Simulation summary

HgGaCl4 (P-1) by CHGNet 0.3.0+D3(BJ) (machine-learned potential) -> conventional cell volume (12 atoms) 324.3 Å³
In7Sn2 (P-31m) by DFT-PBEsol -> unit cell volume (9 atoms) 232.1 Å³
CuUF6 (R-3) by r2SCAN+rVV10 -> unit cell volume (hexagonal axes) 347.0 Å³, number of atoms in the cell 24, volume per atom 14.46 Å³
cubic BaZrO3 (Pm-3m) by DFT (LDA) -> volume of the conventional unit cell (Z = 1) 71.64 Å³, volume per atom 14.33 Å³
VMoNF5 (P4cc) by r2SCAN+rVV10 -> volume of the conventional unit cell 230.1 Å³, number of formula units Z 2
α-ZrSi (Pnma) by PET-MAD-S 1.6 (machine-learned potential) -> unit cell volume 141.6 Å³, number of atoms in the cell 8, volume per atom 17.70 Å³
V2Pd2Ag (Cmcm) by DFT-PBE -> unit cell volume 304.6 Å³, number of atoms in the cell 20, volume per atom 15.23 Å³
WRe (Pm-3m) by revPBE -> unit cell volume 31.58 Å³, number of formula units Z 1
Cd2STe (P3m1) by DFT-PBEsol -> unit cell volume 117.2 Å³, number of formula units Z 1
NaLi3H8N4 (I-4) by DFT-PBEsol -> conventional cell volume 282.1 Å³, number of atoms in the cell 32
SmNiGe2 (Cmcm) by DFT-r2SCAN -> unit-cell volume (Z = 4) 289.4 Å³
Cd3Hg2ZnS6 (P3m1) by DFT-HSE06 -> conventional cell volume (Z = 1) 297.5 Å³
SiO (I4/mcm) by DFT-r2SCAN -> unit cell volume (Z = 16) 560.0 Å³
KAuThSe3 (Cmcm) by r2SCAN+rVV10 -> conventional cell volume (24 atoms) 665.8 Å³
InAl3Sb4 (Cm) by PET-OMat-S (machine-learned potential) -> volume of the conventional unit cell (16 atoms) 506.8 Å³, volume per atom 31.68 Å³
Sc5Pt4Ge6 (Immm) by DFT-r2SCAN -> unit cell volume (Z = 2) 525.3 Å³